Task: estimate the DFT (r2SCAN) result for Li2HfF6 (P-31m).
Answer: elongation of the equilibrium shape 1.47, flatness of the equilibrium shape 1, share of the equilibrium shape on its main form of face 52 %, mean surface energy of the equilibrium shape 0.42 J/m², formation energy of a 5 nm particle -3.675 eV per atom and sphericity of the equilibrium shape 0.92

Task: estimate the DFT (r2SCAN) result for C2GaTi4 (Cmcm, orthorhombic).
Answer: elongation of the equilibrium shape 1.02, flatness of the equilibrium shape 1.05, share of the equilibrium shape on its main form of face 50 %, mean surface energy of the equilibrium shape 2.146 J/m², formation energy of a 5 nm particle -0.571 eV per atom and sphericity of the equilibrium shape 0.89